Task: estimate the r2SCAN+rVV10 result for AgKCsSeBr (Cmc21, No. 36).
Answer: cell volume V 671.6 Å³ and number of formula units Z 4

Q: What does DFT-PBE give for B4P3N (P-43m, No. 215)?
A: The cell volume V is 81.67 Å³ and the number of atoms in the cell is 8.